Computed values

Calculations on positive charge carriers (holes) in Ba2 Mo1 O6 Sr1 (C2/m) with r2SCAN with spin–orbit coupling yield a thermopower at 600 K for a doping level of 1e+18 cm⁻³ of 788 μV K⁻¹, a thermopower at 600 K for a doping level of 1e+19 cm⁻³ of 590 μV K⁻¹, a thermopower at 600 K for a doping level of 1e+20 cm⁻³ of 393 μV K⁻¹ and a thermopower at 600 K for a doping level of 1e+21 cm⁻³ of 205 μV K⁻¹. With r2SCAN with spin–orbit coupling, we obtain for electrons in PrBi2O4Br (P4/mmm) a thermopower at 600 K for a doping level of 1e+18 cm⁻³ of -442 μV K⁻¹, a thermopower at 600 K for a doping level of 1e+19 cm⁻³ of -250 μV K⁻¹ and a thermopower at 600 K for a doping level of 1e+20 cm⁻³ of -93 μV K⁻¹. Calculations on electrons in InMoO4F (C2/m) with HSE06 with spin–orbit coupling yield a thermopower at 600 K for a doping level of 1e+18 cm⁻³ of -748 μV K⁻¹, a thermopower at 600 K for a doping level of 1e+19 cm⁻³ of -550 μV K⁻¹, a thermopower at 600 K for a doping level of 1e+20 cm⁻³ of -351 μV K⁻¹ and a thermopower at 600 K for a doping level of 1e+21 cm⁻³ of -155 μV K⁻¹. Calculations on holes in delta′-SrSiO3 (P21/c) with HSE06 with spin–orbit coupling (remark: The holes are so heavy that they may hop rather than move in bands, which the calculation assumes) yield a thermopower at 600 K for a doping level of 1e+18 cm⁻³ of 776 μV K⁻¹, a thermopower at 600 K for a doping level of 1e+19 cm⁻³ of 577 μV K⁻¹, a thermopower at 600 K for a doping level of 1e+20 cm⁻³ of 378 μV K⁻¹ and a thermopower at 600 K for a doping level of 1e+21 cm⁻³ of 173 μV K⁻¹.